| compound | space group | case | functional | remark | result |
|---|---|---|---|---|---|
| BiYO3 | No. 62 | missing oxygen atom, site 8d at 0.18 0.57 0.66, in the growth that favours it most | r2SCAN with HSE06 band edges | further charges may be stable | energy of formation for net charge +2 with the electron chemical potential at the VBM -1.53 eV; energy of formation for net charge +1 with the electron chemical potential at the VBM 0.57 eV; energy of formation for net charge 0 with the electron chemical potential at the VBM 2.49 eV |
| PdCa2O4 | No. 55 | substitutional lithium impurity at the calcium site, in equilibrium with the phases into which the crystal would decompose | r2SCAN with HSE06 band edges | further charges may be stable | energy of formation for net charge +1 with the electron chemical potential at the VBM 1.90 eV; energy of formation for net charge 0 with the electron chemical potential at the VBM 1.65 eV; energy of formation for net charge -1 with the electron chemical potential at the VBM 2.12 eV |
| La2CuGaSe5 | Cmc21 | Ga on La's site, site 4a at 0 0.12 0, in the growth that favours it most | r2SCAN+rVV10 with HSE06 band edges | further charges may be stable | energy of formation for net charge 0 with the electron chemical potential at the VBM 1.36 eV; energy of formation for net charge -1 with the electron chemical potential at the VBM 2.43 eV; energy of formation for net charge -2 with the electron chemical potential at the VBM 3.74 eV |
| ZnMg3S4 | No. 215 | substitutional fluorine impurity at the sulfur site, in the growth that favours it most | r2SCAN with HSE06 band edges | further charges may be stable | energy of formation for net charge +1 with the electron chemical potential at the VBM -1.14 eV; energy of formation for net charge 0 with the electron chemical potential at the VBM 2.23 eV; energy of formation for net charge -1 with the electron chemical potential at the VBM 5.55 eV |
| Hg2MgS3 | No. 36 | missing magnesium atom, in the growth that favours it most | r2SCAN+rVV10 with HSE06 band edges | further charges may be stable | energy of formation for net charge +4 with the electron chemical potential at the VBM -0.88 eV; energy of formation for net charge +2 with the electron chemical potential at the VBM -0.06 eV; energy of formation for net charge +1 with the electron chemical potential at the VBM 1.08 eV; energy of formation for net charge 0 with the electron chemical potential at the VBM 1.60 eV; energy of formation for net charge -2 with the electron chemical potential at the VBM 3.62 eV |
| Sn2Lu2O7 | No. 227 | native tin interstitial, in the growth that favours it most | r2SCAN with HSE06 band edges | further charges may be stable | energy of formation for net charge +4 with the electron chemical potential at the VBM -4.82 eV; energy of formation for net charge 0 with the electron chemical potential at the VBM 8.02 eV |
| Ta3Ba2CsO10 | No. 123 | cesium-on-barium antisite, in the growth that favours it most | r2SCAN with HSE06 band edges | further charges may be stable | energy of formation for net charge +1 with the electron chemical potential at the VBM 2.92 eV; energy of formation for net charge 0 with the electron chemical potential at the VBM 2.31 eV; energy of formation for net charge -1 with the electron chemical potential at the VBM 3.01 eV |
| CsAsSe2 | No. 61 | substitutional phosphorus impurity at the selenium site, site 8c at 0.02 0.63 0.72, in the growth that favours it most | r2SCAN+rVV10 with HSE06 band edges | further charges may be stable | energy of formation for net charge +1 with the electron chemical potential at the VBM 1.64 eV; energy of formation for net charge 0 with the electron chemical potential at the VBM 1.46 eV; energy of formation for net charge -1 with the electron chemical potential at the VBM 2.40 eV |
| spinel Si3N4 | - | silicon-on-nitrogen antisite, in the growth that favours it most | r2SCAN with HSE06 band edges | - | energy of formation for net charge +2 with the electron chemical potential at the VBM 3.02 eV; energy of formation for net charge +1 with the electron chemical potential at the VBM 5.83 eV; energy of formation for net charge 0 with the electron chemical potential at the VBM 8.91 eV; energy of formation for net charge -1 with the electron chemical potential at the VBM 12.57 eV |
| orthorhombic inverse perovskite Sr3SiO | - | silicon-on-oxygen antisite, in the growth that favours it most | r2SCAN+rVV10 with HSE06 band edges | - | energy of formation for net charge -2 with the electron chemical potential at the VBM 3.67 eV |
| AgCuGa2Se4 | I-4 | Mg on Cu's site, in the growth that favours it most | r2SCAN with HSE06 band edges | - | energy of formation for net charge +1 with the electron chemical potential at the VBM -0.52 eV; energy of formation for net charge 0 with the electron chemical potential at the VBM 0.78 eV |
| YScSe3 | C2/m | interstitial H, in the growth that favours it most | r2SCAN+rVV10 with HSE06 band edges | - | energy of formation for net charge +1 with the electron chemical potential at the VBM 0.51 eV; energy of formation for net charge -1 with the electron chemical potential at the VBM 2.92 eV |
| Zn5Se4S | No. 160 | substitutional fluorine impurity at the selenium site, site 3a at 0 0 0.15, in the growth that favours it most | r2SCAN with HSE06 band edges | - | energy of formation for net charge +1 with the electron chemical potential at the VBM -0.11 eV; energy of formation for net charge -1 with the electron chemical potential at the VBM 3.68 eV |
| wurtzite ZnS | - | substitutional fluorine impurity at the sulfur site, in the growth that favours it most | r2SCAN with HSE06 band edges | further charges may be stable | energy of formation for net charge +1 with the electron chemical potential at the VBM -0.66 eV; energy of formation for net charge -1 with the electron chemical potential at the VBM 4.43 eV |
| ZrSnF6 | P2/c | interstitial Sn, in the growth that favours it most | r2SCAN+rVV10 with HSE06 band edges | - | energy of formation for net charge -2 with the electron chemical potential at the VBM 10.90 eV |
| CaAlO(BO3) | Ccc2 | Be on B's site, in the growth that favours it most | r2SCAN with HSE06 band edges | - | energy of formation for net charge +2 with the electron chemical potential at the VBM 0.64 eV; energy of formation for net charge +1 with the electron chemical potential at the VBM 1.78 eV; energy of formation for net charge 0 with the electron chemical potential at the VBM 2.94 eV; energy of formation for net charge -1 with the electron chemical potential at the VBM 4.71 eV |
| Cu2SrO4 | No. 88 | substitutional iron impurity at the copper site, in equilibrium with the phases into which the crystal would decompose | r2SCAN with HSE06 band edges | further charges may be stable | energy of formation for net charge +1 with the electron chemical potential at the VBM -0.91 eV |
| AlGa7Sb8 | No. 216 | antimony-on-gallium antisite, site 4a at 0 0 0, in the growth that favours it most | r2SCAN+rVV10 with HSE06 band edges | further charges may be stable | energy of formation for net charge +2 with the electron chemical potential at the VBM 0.77 eV; energy of formation for net charge +1 with the electron chemical potential at the VBM 1.06 eV; energy of formation for net charge 0 with the electron chemical potential at the VBM 1.72 eV |
| RbHSO4 | Pc | interstitial Rb, in the growth that favours it most | r2SCAN with HSE06 band edges | further charges may be stable | energy of formation for net charge 0 with the electron chemical potential at the VBM 3.47 eV |
| LaSe2 | No. 14 | substitutional antimony impurity at the selenium site, site 4e at 0.5 0.68 0.38, in the growth that favours it most | r2SCAN+rVV10 with HSE06 band edges | further charges may be stable | energy of formation for net charge -1 with the electron chemical potential at the VBM 1.02 eV |
| Ca3(BO3)2 | R-3c | Cl on O's site, in the growth that favours it most | r2SCAN with HSE06 band edges | - | energy of formation for net charge 0 with the electron chemical potential at the VBM 4.14 eV; energy of formation for net charge -1 with the electron chemical potential at the VBM 8.28 eV |
| ErNaO2 | No. 15 | substitutional magnesium impurity at the sodium site, site 4e at 0 0.82 0.25, in the growth that favours it most | r2SCAN with HSE06 band edges | further charges may be stable | energy of formation for net charge +1 with the electron chemical potential at the VBM -3.21 eV; energy of formation for net charge 0 with the electron chemical potential at the VBM 2.14 eV; energy of formation for net charge -1 with the electron chemical potential at the VBM 8.85 eV |
| O3-RhNaO2 | No. 166 | native sodium interstitial, in the growth that favours it most | r2SCAN with HSE06 band edges | further charges may be stable | energy of formation for net charge +1 with the electron chemical potential at the VBM 1.92 eV; energy of formation for net charge 0 with the electron chemical potential at the VBM 4.19 eV |
| LiNbO3-type SnZnO3 | No. 161 | substitutional fluorine impurity at the oxygen site, in the growth that favours it most | r2SCAN with HSE06 band edges | - | energy of formation for net charge +1 with the electron chemical potential at the VBM -2.63 eV; energy of formation for net charge 0 with the electron chemical potential at the VBM 0.50 eV |